DFT results

We ran DFT-r2SCAN on Sr3Ca3Pt3AgAu2 in C2, No. 5 and found that its mean nearest-neighbour (NN) distance of gold for a coordination number of 9 is 3.080 angstrom and its mean nearest-neighbour (NN) distance of silver for a coordination number of 9 is 3.100 angstrom.
When P63mc CdSe(11-20) on I-42d SiO2(100), fit 2 is calculated with r2SCAN+rVV10 with HSE06 band edges, the VBM of CdSe relative to SiO2 is 3.35 eV and the CBM of CdSe relative to SiO2 is -3.02 eV.
When the (10-11) surface of ScHfN2 in P-3m1 is calculated with DFT-r2SCAN, the surface energy per unit area is 1.88 J/m2.
When a (11-20) slab of Ag6Cu in R-3m, No. 166 (4.3 Å thick film) is calculated with EAM (force field), the surface energy per unit area is 1.06 J/m2.
We ran r2SCAN+rVV10 on chalcopyrite-ordered Ga2SbAs (T = 300 K) and found that its phonon frequency at which cumulative κ_lat reaches 50% of the total is 45 1/cm and its phonon frequency at which cumulative κ_lat reaches 90% of the total is 108 1/cm.
We ran DFT-r2SCAN on NaInSe2 in R-3m (at 300 K) and found that its lattice thermal conductivity is 1.9 W m⁻¹ K⁻¹, its isotopically pure κph is 1.9 W m⁻¹ K⁻¹, its κph with boundary scattering for 100 nm grains is 1.7 W m⁻¹ K⁻¹, its lattice contribution to the thermal diffusivity is 1.2 mm²/s, its constant-volume heat capacity is 1.66 MJ/(m³ K) and its heat-capacity-weighted anharmonic linewidth-to-frequency ratio in percent is 3.6.
We ran DFT-r2SCAN on HgP2 in Pna2_1, No. 33 (temperature: 300) and found that its phonon thermal conductivity along the c axis at 300 K from r2SCAN Boltzmann transport calculations is 2.52 W m⁻¹ K⁻¹.
We ran r2SCAN + SOC on conduction electrons in SrCa2F6 in I4/mmm, No. 139 and found that its maximum power factor divided by relaxation time at 300 K is 3.2 ×10¹⁰ W/(m K² s), its maximum power factor divided by relaxation time at 600 K is 8.6 ×10¹⁰ W/(m K² s) and its maximum power factor divided by relaxation time at 900 K is 15 ×10¹⁰ W/(m K² s).
We ran DFT-r2SCAN on Sc2Mg5Al in Amm2, No. 38 and found that its elastic constant C44 is 17.1 GPa, its elastic constant C55 is 31.1 GPa and its elastic constant C66 is 21.4 GPa.
When EuHgBr2 in R-3m, No. 166 is calculated with r2SCAN+rVV10, the nearest-neighbour Eu–Br distance is 3.00 angstrom and the nearest-neighbour Hg–Br distance is 3.82 angstrom.
We ran PET-OMat-S (machine-learned potential) on AgNiIn2 in P3m1 and found that its E_form is 0.15 eV per atom.
We ran r2SCAN+rVV10 with HSE06 band edges on the MoB2(10-11)/rhombohedral GeTe(11-20) contact (remark: this method failed a lab check: a barrier's change between two metals on one substrate) and found that its electron barrier height is 0.47 eV.
We ran r2SCAN+rVV10 on a SnWO4(010)/tetragonal HfO2(100) junction and found that its work of separation W_sep is 0.866 J/m2, its shortest nearest-neighbor distance across the interface is 2.06 angstrom and its interface dipole potential step ΔV is -0.489 eV.
When La5Pd6 in Cmmm, No. 65 is calculated with DFT-r2SCAN, the 5d orbital population per La atom (occupied states) is 2.0, the mean energy of the filled lanthanum 5d states measured from the Fermi level is -2.22 eV, the 4f orbital population per La atom (occupied states) is 0.2, the mean energy of the filled lanthanum 4f states measured from the Fermi level is -2.29 eV, the 4d orbital population per Pd atom (occupied states) is 9.2 and the mean energy of the filled palladium 4d states measured from the Fermi level is -3.29 eV.
When a (10-11) slab of ZnMoN2 in P6_3mc, No. 186 (top layer Mo, then N) is calculated with DFT-r2SCAN, the vacuum work function is 4.52 eV.
When Tl2Cu2SnS4 in Ibam, No. 72 (geometry: r2SCAN) is calculated with r2SCAN0, the calculated Eg (direct) is 2.39 eV.
We ran DFT-HSE06 on Cd4Mg3S2Se5 in R3m, No. 160 and found that its calculated lowest direct bandgap is 1.277 eV.
When YMg3Ag in P2_1/m, No. 11 is calculated with DFT-r2SCAN, the density of electronic states at εF is 0.51 per eV per atom.
When AcHFI in R3m, No. 160 is calculated with HSE06+D3(BJ), the calculated band gap Eg is 4.70 eV.
We ran DFT-r2SCAN on Sr2MnPt4Sb3 in P-4m2, No. 115 and found that its resistivity × MFP, worst axis is 35.7 ×10⁻¹⁶ Ω m².
When Mg6GaBi in Amm2, No. 38 is calculated with DFT-r2SCAN, the number of interstitial electrons per formula unit is 2.11.
We ran DFT-HSE06 on KTl2ScF6 in Fm-3m, No. 225 and found that its calculated band gap Eg is 5.99 eV.
We ran PET-MAD-S 1.6 (machine-learned potential) on HgZn5Se2Te4 in P3m1, No. 156 and found that its Voigt–Reuss–Hill shear modulus is 22.82 GPa, its Hill-averaged Young's modulus is 59.22 GPa, its single-crystal elastic constant C11 is 78.17 GPa, its single-crystal elastic constant C12 is 34.09 GPa, its single-crystal elastic constant C13 is 28.72 GPa and its single-crystal elastic constant C33 is 100.5 GPa.
When Mg4NiAg3 in P4/mmm, No. 123 is calculated with DFT-r2SCAN, the unscreened intraband plasma energy is 7.31 eV, the minimum unscreened ħω_p over polarizations is 6.69 eV, the lowest plasmon energy is 8.95 eV, the plasmonic FOM (−Re ε/Im ε) at 633 nm is 0.61, the solar absorptivity of the opaque material is 22 % and the visible transmittance T_vis at a film thickness of 10 nm is 22 %.
We ran r2SCAN+rVV10 on CaSn2N2 in R-3m, No. 166 (T = 600 K) and found that its frequency below which phonons contribute 50% of κL in 100 nm grains is 88 1/cm and its frequency below which phonons contribute 90% of κL in 100 nm grains is 241 1/cm.
We ran DFT-r2SCAN on Hf3SiN in Cmcm, No. 63 and found that its electronic density of states N(EF) with SO coupling is 0.39 per eV per atom and its cohesive energy with SOC is 6.75 eV per atom.
When ZnHg3Se4 in I-42m, No. 121 (same cell size and shape as CdHg3Se4) is calculated with r2SCANh+SOC (remark: doubtful: the k-mesh, or the interpolation on it, may be too coarse), the calculated lowest direct bandgap is 0.212 eV.
We ran HSE06 + SOC on CaAs in P-62m, No. 189 and found that its relaxation-time-normalized electrical conductivity of the undoped crystal parallel to the a axis at 300 K is 0.0033 ×10¹⁸ per Ω m s, its relaxation-time-normalized electrical conductivity of the undoped crystal parallel to the a axis at 600 K is 0.12 ×10¹⁸ per Ω m s, its relaxation-time-normalized electrical conductivity of the undoped crystal parallel to the a axis at 900 K is 0.54 ×10¹⁸ per Ω m s, its ratio of c-axis electrical conductivity to relaxation time at 300 K without doping is 0.025 ×10¹⁸ per Ω m s, its ratio of c-axis electrical conductivity to relaxation time at 600 K without doping is 1.0 ×10¹⁸ per Ω m s and its ratio of c-axis electrical conductivity to relaxation time at 900 K without doping is 4.9 ×10¹⁸ per Ω m s.
When Pt3Se4 in Fd-3m is calculated with DFT-r2SCAN, the density of electronic states at εF is 0.27 per eV per atom.
We ran DFT-r2SCAN on HfOSe in P2_13, No. 198 and found that its energy above hull (E_hull) is 65 meV per atom, its E_coh is 6.52 eV per atom, its crystal density is 9.28 g cm⁻³ and its E_form (SOC) is -2.607 eV per atom.
We ran DFT-r2SCAN on Y3Pd13B2 in P6/mmm, No. 191 and found that its atomic volume is 16.5 A^3/atom.
When TiVCr in Amm2, No. 38 is calculated with DFT-r2SCAN, the density of electronic states at εF is 1.24 per eV per atom.